Computed values

With r²SCAN+rVV10, we obtain for a-Zn-Si-O (cation ratio Zn:Si = 78:22) (remark: a learned potential made the glass) a phonon entropy at 300 K of 2.53 k_B per atom and a vibrational zero-point energy of 71.1 meV per atom.

With r²SCAN+rVV10, we obtain for amorphous zirconium bismuth tellurium oxide (Zr0.4Bi0.34Te0.26O1.83) (remark: a learned potential made the glass) a phonon entropy at 300 K of 2.84 k_B per atom and a vibrational zero-point energy of 60.3 meV per atom.